## ZnAl2O4 spinel (Fd-3m)
optB88-vdW results
unit cell volume (Z = 8): 540.4 Å³

## Ca1 Cu1 O2 (Cmcm)
r2SCAN meta-GGA results
unit cell volume: 199.4 Å³
number of atoms in the cell: 16